r2SCAN+D4 predicts that CuSiSe2Cl in Pmn21 has a unit cell volume (Z = 2) of 231.0 Å³. LAK predicts that trigonal InAuSb₂ in P3m1, trigonal has a unit cell volume (4 atoms) of 136.8 Å³. DFT-PBEsol predicts that monoclinic In₃AlGaPAs₄ in C2, monoclinic has a unit cell volume of 1013 Å³ and a number of atoms in the cell of 40. PBE0 gives monoclinic Ag₂CuCoO₄ in P2/m, monoclinic a unit cell volume of 90.24 Å³ and a number of formula units Z of 1.